Computed values

crystal; space group; theory; states at the Fermi level [per eV per atom]
BiFeSe; P21/c, no. 14; DFT-r2SCAN; 0.43
U2OsC2; I4/mmm; DFT-r2SCAN; 0.41
TiPd14Sn; P4/mmm, no. 123; DFT-r2SCAN; 0.87
V3AuC; Pm-3m, no. 221; DFT-r2SCAN; 0.31
La2Pd8Sb; Amm2, no. 38; DFT-r2SCAN; 0.38
Y3Au4Sn2Si2; Immm, no. 71; DFT-r2SCAN; 0.26
BaPdAgSn2; P4/nmm, no. 129; DFT-r2SCAN; 0.48
TiNb4Tc5; P4/mmm, no. 123; DFT-r2SCAN; 0.29
La8PdSn2; C2/m; DFT-r2SCAN; 0.92
Na5CeO4; C2/m, no. 12; r2SCAN+U; 0.079
Hf2RhGa2; C2/m, no. 12; DFT-r2SCAN; 0.47
CaMg2Sn3; Cmmm, no. 65; DFT-r2SCAN; 0.37
Sc2Rh; Fd-3m, no. 227; DFT-r2SCAN; 1.02
Y2Ni4PtGe3; P-4m2, no. 115; DFT-r2SCAN; 0.66
SrAg4Bi; F-43m; DFT-r2SCAN; 0.30
Zr2NbC2; C2/m; DFT-r2SCAN; 0.47